compound  symmetry  method  remark  result
monoclinic Pt3S2Se4  Cm, monoclinic  GFN1-xTB (tight binding)  doubtful: it relaxed to a cell whose proportions differ from the given one's by over 8%  unit cell volume 340.9 Å³; number of atoms in the cell 18; volume per atom 18.94 Å³
Nb  Fd-3m  DFT (PBEsol)  -  unit cell volume (24 atoms) 438.5 Å³; volume per atom 18.27 Å³
Fr2MnI2Cl4  I4/mmm  HISS  -  unit cell volume (Z = 2) 632.6 Å³
tetragonal LiLuS2  I41/amd, tetragonal  SCAN  -  unit cell volume 306.7 Å³; number of atoms in the cell 16; volume per atom 19.17 Å³
Cu2NiSi  P4/nmm  r2SCAN meta-GGA  -  unit cell volume 89.68 Å³; number of atoms in the cell 8
monoclinic HfGe2O6  C2/c, monoclinic  HSE06 hybrid DFT  -  unit cell volume 508.7 Å³; number of formula units Z 4; volume per atom 14.13 Å³
tetragonal lithium metaborate  -  PBE+D3(BJ)  -  unit cell volume 114.9 Å³; number of formula units Z 4; volume per atom 7.184 Å³
orthorhombic Fe3(BO3)2  Pnnm, orthorhombic  r2SCAN meta-GGA  -  unit cell volume (Z = 2) 214.7 Å³; volume per atom 9.760 Å³
monoclinic PtSTe  P21/m, monoclinic  MACE-MPA-0 (machine-learned potential)  doubtful: it relaxed to a cell whose proportions differ from the given one's by over 8%  unit cell volume (Z = 2) 141.0 Å³; volume per atom 23.50 Å³
cubic HfAuGa  F-43m, cubic  TM  -  unit cell volume 236.5 Å³; number of formula units Z 4
YInN2  Pmmn  PET-OMAD-S (machine-learned potential)  -  unit cell volume 107.0 Å³; number of atoms in the cell 8
cubic Y6Al2C  Fm-3m, cubic  r2SCAN meta-GGA  -  unit cell volume (36 atoms) 913.7 Å³; volume per atom 25.38 Å³
orthorhombic RbLiH2I4  I222, orthorhombic  r2SCAN meta-GGA  -  unit cell volume (16 atoms) 557.0 Å³
monoclinic Bi3S4Br  C2/m, monoclinic  r2SCAN meta-GGA  -  unit cell volume (Z = 2) 554.2 Å³; volume per atom 34.64 Å³
orthorhombic AuRhGeS4  Imma, orthorhombic  HSE06 hybrid DFT  -  unit cell volume 514.0 Å³; number of atoms in the cell 28; volume per atom 18.36 Å³
triclinic Al2Ga2Se4TeS  P1, triclinic  HSE06 hybrid DFT  -  unit cell volume (20 atoms) 566.9 Å³; volume per atom 28.35 Å³